Calculated properties

formula  space group  functional  remark  result
Au6CuIn2  No. 136  PBEsol  -  unit-cell volume (Z = 2) 309.5 Å³
ordered Si0.5Sn0.5  No. 40  PBEsol  -  unit-cell volume (16 atoms) 430.2 Å³
Lu7As3Se6  No. 162  r²SCAN  -  unit-cell volume 407.4 Å³; number of formula units Z 1
Sc6AsS5  C2/m  r²SCAN  -  unit-cell volume 435.6 Å³; number of atoms in the cell 24; volume per atom 18.15 Å³
TaTiMoPd  No. 99  EAM (force field)  -  unit-cell volume 67.62 Å³; number of atoms in the cell 4
Li6MgI8  No. 225  PET-MAD-S 1.6 (machine-learned potential)  -  unit-cell volume 1721 Å³; number of formula units Z 4
GaAl4As4Sb  No. 44  MACE-MPA-0 (machine-learned potential)  -  unit-cell volume 489.9 Å³; number of formula units Z 2; volume per atom 24.50 Å³
PbB4O7 (lead tetraborate)  No. 31  r²SCAN+D3  -  unit-cell volume (24 atoms) 203.8 Å³
SnMoTe4  No. 10  r²SCAN+rVV10  -  unit-cell volume (6 atoms) 174.1 Å³
Mg4SbAs7  P1  PET-OMat-S (machine-learned potential)  -  unit-cell volume 343.4 Å³; number of formula units Z 1
CsCl-type CoGa  -  r²SCAN  -  unit-cell volume 23.30 Å³; number of atoms in the cell 2
MgBeSi  No. 129  r²SCAN  -  unit-cell volume (6 atoms) 89.52 Å³
MgZnHg2SeTe3  No. 39  PBEsol  -  unit-cell volume 983.3 Å³; number of formula units Z 4
BaMg2P2  No. 164  r²SCAN+rVV10  -  unit-cell volume (5 atoms) 124.5 Å³
Hf2FeCoAs2  I-42d  PBE  -  unit-cell volume (24 atoms) 398.4 Å³; volume per atom 16.60 Å³
RhIrNiAl  R3m  SevenNet-l3i5 (machine-learned potential)  -  unit-cell volume (hexagonal axes) 323.4 Å³; number of atoms in the cell 24
MnCo2B4  Immm  r²SCAN  -  unit-cell volume 107.2 Å³; number of formula units Z 2
AlHTe  No. 62  r²SCAN+rVV10  -  unit-cell volume (Z = 4) 254.8 Å³
La4Bi2O9  No. 1  r²SCAN  -  unit-cell volume (15 atoms) 298.5 Å³
LiCrPO4  No. 62  HSE06  -  unit-cell volume (Z = 4) 298.8 Å³
CaAg2Ge2  No. 139  r²SCAN  -  unit-cell volume 203.7 Å³; number of atoms in the cell 10
Ni2Rh  No. 139  r²SCAN  -  unit-cell volume 71.04 Å³; number of formula units Z 2
AlB5N6  No. 38  GFN1-xTB (tight binding)  doubtful: it relaxed to a cell whose proportions differ from the given one's by over 8%  unit-cell volume (24 atoms) 263.2 Å³
CoAsO4  No. 74  r²SCAN+U  -  unit-cell volume (24 atoms) 249.8 Å³